First-principles data

Crystal & Space group & Functional & Remark & Density of states within about 0.4 eV of the Fermi level [states/eV per atom] \\
\hline
monoclinic BiAlS2 & C2/m & r²SCAN+SOC & doubtful & 0.131 \\